Calculated properties

| Compound | Symmetry | Theory | Result |
|---|---|---|---|
| intermetallic YZrZn₁₇ | R3m | r2SCAN | unit cell volume (hexagonal axes, 57 atoms) 857.9 Å³ |
| cobalt nitride (Co₂N) | Pnnm | PET-OMat-S (machine-learned potential) | unit cell volume (Z = 2) 54.75 Å³; volume per atom 9.124 Å³ |
| Ti₂V₂GeSi | P4mm | PBEsol | unit cell volume 86.13 Å³; number of formula units Z 1 |
| calcium zinc silicide (CaZnSi) | P6₃/mmc | r2SCAN | unit cell volume (Z = 2) 126.3 Å³ |